{"compound": "BP0.754As0.246", "space_group": "F-43m, No. 216", "system": "randomly substituted solid solution", "method": "DFT-r2SCAN", "mixing energy [meV/atom]": 8.7, "interaction parameter [eV per shared site]": 0.094, "density [g/cm³]": 3.60, "volume above Vegard's law [%]": -0.1}
{"compound": "W0.25V0.75", "space_group": "Im-3m", "system": "random alloy", "method": "DFT-r2SCAN", "mixing energy [meV/atom]": -38.3, "interaction parameter [eV per shared site]": -0.204, "density [g/cm³]": 10.04, "volume above Vegard's law [%]": 0.2}
{"compound": "CuGa0.75B0.25Se2", "space_group": "I-42d, No. 122", "system": "randomly substituted solid solution", "method": "DFT-r2SCAN", "mixing energy [meV/atom]": 17.8, "interaction parameter [eV per shared site]": 0.381, "density [g/cm³]": 5.60, "volume above Vegard's law [%]": 0.0}
{"compound": "Mn0.5Pd0.5NiAs", "space_group": "P-62m, No. 189", "system": "randomly substituted solid solution", "method": "DFT-r2SCAN", "mixing energy [meV/atom]": 7.8, "interaction parameter [eV per shared site]": 0.093, "density [g/cm³]": 8.67, "volume above Vegard's law [%]": -0.4}
{"compound": "Fe2.5V2.5SiB2", "space_group": "I4/mcm, No. 140", "system": "randomly substituted solid solution", "method": "DFT-r2SCAN", "mixing energy [meV/atom]": 48.5, "interaction parameter [eV per shared site]": 0.310, "net spin moment [μB/atom]": 0.73, "density [g/cm³]": 6.25, "volume above Vegard's law [%]": 0.5}
{"compound": "GeSe0.625Te0.375", "space_group": "Pnma", "system": "random alloy", "method": "r²SCAN+rVV10", "mixing energy [meV/atom]": 17.4, "interaction parameter [eV per shared site]": 0.148, "density [g/cm³]": 5.52, "volume above Vegard's law [%]": 3.0}
{"compound": "BaMo0.75W0.25O4", "space_group": "I4_1/a, No. 88", "system": "randomly substituted solid solution", "method": "DFT-r2SCAN", "mixing energy [meV/atom]": 0.1, "interaction parameter [eV per shared site]": 0.002, "density [g/cm³]": 5.27, "volume above Vegard's law [%]": 0.0}
{"compound": "Cu3AsS1.5Se2.5", "space_group": "I-42m, No. 121", "system": "randomly substituted solid solution", "method": "DFT-r2SCAN", "mixing energy [meV/atom]": 6.1, "interaction parameter [eV per shared site]": 0.052, "density [g/cm³]": 5.27, "volume above Vegard's law [%]": 0.0}
{"compound": "Nb0.722Ta0.278S3", "space_group": "P2_1/m, No. 11", "system": "randomly substituted solid solution", "method": "r²SCAN+rVV10", "mixing energy [meV/atom]": -2.7, "interaction parameter [eV per shared site]": -0.053, "density [g/cm³]": 4.71, "volume above Vegard's law [%]": 0.1}
{"compound": "SrZr0.875Sn0.125O3", "space_group": "I4/mcm, No. 140", "system": "randomly substituted solid solution", "method": "DFT-r2SCAN", "remark": "The cell didn't keep the structure that is given, since the atoms of one kind of site moved 0.36 Å together, so its values are those of a distorted form", "mixing energy [meV/atom]": -8.5, "interaction parameter [eV per shared site]": -0.390, "density [g/cm³]": 5.52, "volume above Vegard's law [%]": 0.1}
{"compound": "Cu2Cd0.5Co0.5SnS4", "space_group": "I-42m, No. 121", "system": "randomly substituted solid solution", "method": "DFT-r2SCAN", "mixing energy [meV/atom]": 4.5, "interaction parameter [eV per shared site]": 0.144, "net spin moment [μB/atom]": 0.00, "density [g/cm³]": 4.71, "volume above Vegard's law [%]": -0.1}
{"compound": "CaV0.75Al1.25O4", "space_group": "Pnma, No. 62", "system": "randomly substituted solid solution", "method": "r²SCAN+U", "mixing energy [meV/atom]": 12.2, "interaction parameter [eV per shared site]": 0.182, "density [g/cm³]": 4.23, "volume above Vegard's law [%]": 0.2}